First-principles data

| compound | space group | system | method | remark | result |
|---|---|---|---|---|---|
| SmAuAl3 | I4mm | - | r2SCAN | - | E_form -0.7 eV/atom |
| Ag7Sn | Fm-3m | +1% biaxial strain in the (111) plane | SevenNet-0 (machine-learned potential) | - | mean atomic volume 19 Å³ per atom |
| HP-clinoenstatite MgSiO₃ | - | Li at the Mg position, crystallographic site 4e at (0, 0.73, 0.25), synthesis conditions most favoring the defect | r2SCAN with HSE06 band edges | further charges may be stable | defect formation energy at mid-gap -0.07 eV |
| C15 LaMg2 | Fd-3m | (100) surface, ending in La over 2 Mg | r2SCAN | - | E_vac − EF 2.9 eV |
| CuTbGe | P6₃mc, No. 186 | - | r2SCAN | - | density 8.55 g/cm3; decomposition energy (negative if stable) -60 meV/atom; D(EF) 0.22 per eV per atom |
| BaTi(PO4)2 | C2/m | - | r2SCAN | - | K/μ 1.52; longitudinal elastic wave velocity (vl) 5.91 km s⁻¹; transverse speed of sound 3.50 km s⁻¹; Debye velocity 3.87 km s⁻¹; θ_Debye 480 K; minimum lattice thermal conductivity 1.2 W m-1 K-1 |
| In₄Au₃Sr₈N₅ | Immm, No. 71 | - | r2SCAN | - | density of states at the Fermi energy including spin-orbit interaction 0.17 per eV per atom |
| CrCuSrS₃ | Cmcm, No. 63 | - | r2SCAN | - | energy above hull (E_hull) 48 meV/atom; cohesive energy (E_coh) 4.30 eV/atom; density 4.44 g/cm3 |